First-principles data

Compound & Symmetry & Theory & Result \\
\hline
w-BAs & - & r2SCAN+rVV10 & conventional cell volume (4 atoms) 54.36 Å³ \\
Ba$_2$FeTiO$_6$ & R$\bar{3}$m, no. 166 & r2SCAN+U & volume of the unit cell (hexagonal axes, 60 atoms) 806.4 Å³ \\
Y$_4$CoSi$_2$ & P$\bar{3}$, no. 147 & r2SCAN & unit-cell volume (Z = 3) 487.6 Å³ \\
Fe$_3$In$_2$Si$_4$ & Cmcm, no. 63 & HSE06 & cell volume 489.0 Å³; number of atoms in the cell 36; volume per atom 13.58 Å³ \\
tetragonal HfF$_4$ & - & r2SCAN & unit-cell volume (Z = 8) 475.2 Å³ \\
Al2SbAs & P-4m2 & MACE-MPA-0 (machine-learned potential) & unit cell volume 105.4 Å³; number of formula units Z 1 \\
rock-salt YP & - & r2SCAN & volume of the conventional unit cell (8 atoms) 183.3 Å³; volume per atom 22.91 Å³ \\
β-HGaO$_2$ & - & PBEsol & cell volume V 62.58 Å³; number of atoms in the cell 8; volume per atom 7.822 Å³ \\
AcLuSe$_3$ & Cmcm, no. 63 & HISS & volume of the unit cell 558.8 Å³; number of formula units Z 4 \\
Lu$_2$CrThO$_8$ & P$\bar{4}$2m, no. 111 & r2SCAN & volume of the unit cell (12 atoms) 159.4 Å³ \\
SnGe$_2$SiO$_8$ & Cmm2, no. 35 & rigid-ion Morse (force field) & cell volume (24 atoms) 233.6 Å³ \\
fcc Ag & - & LDA & volume of the unit cell 64.17 Å³; number of atoms in the cell 4 \\